Task: estimate the r2SCAN+rVV10 result for amorphous (In2O3)0.389(SnO2)0.333(ZnO)0.278 (remark: a learned potential made the glass).
Answer: S_vib(300 K) 2.63 k_B per atom and zero-point vibrational energy 61.8 meV per atom